First-principles data

r2SCAN+rVV10 predicts that Rb3Fe2S4 [Pnma] has an E_hull of 0.0 meV/atom, a cohesive energy per atom of 3.86 eV/atom and a ρ_calc of 3.42 g/cm3. DFT-r2SCAN gives Sn3Mg5Cs2 [I4/mmm] an average Bader volume per Cs atom of 43.6 Å^3, an average Bader volume per Mg atom of 8.8 Å^3 and an average Bader volume per Sn atom of 61.3 Å^3. DFT-r2SCAN predicts that Pt3Ba2Si5 [Ibam] has a bare conduction-electron plasma energy E_p of 3.14 eV, a minimum Drude plasma frequency over polarization directions of 2.65 eV, an energy of the lowest plasmon mode of 14.42 eV, a localized surface plasmon resonance quality factor −ε_1/ε_2 at 633 nm of 0.13, a solar absorptance at zero transmittance of 43 % and a visible light transmittance of a 10 nm film of 34 %. DFT-r2SCAN predicts that Be11Pt5Ti8 [Pmm2] has a V/N of 12.5 Å^3/atom. DFT-r2SCAN predicts that the (10-11) surface of Sc6Zr2O [P-3m1] has a surface energy σ of 1.46 J/m2. DFT-HSE06 predicts that Ta2HgO6 [Pbcn] has a computed E_g (direct) of 4.56 eV and a computed SOC-corrected band gap of 4.50 eV. r2SCAN+rVV10 with HSE06 band edges gives interstitial Zr in ZrNBr [R-3m] (in the growth that favours it most) (remark: further charges may be stable) a ΔE_f(q = +4) with the Fermi energy at the VBM of -4.00 eV, a ΔE_f(q = +3) with the Fermi energy at the VBM of -3.12 eV and a ΔE_f(q = +2) with the Fermi energy at the VBM of -1.11 eV. DFT-r2SCAN gives the 119Sn Mössbauer spectrum of Sn2ZnMgBa [I-4m2] a δ(Sn) relative to CaSnO3 or SnO2 of 1.91 mm/s, a tin quadrupole splitting Δ of 1.59 mm/s, an EFG V_zz (Sn) of -17.6 ×10²¹ V/m² and an asymmetry parameter η of the Sn EFG tensor of 0.76.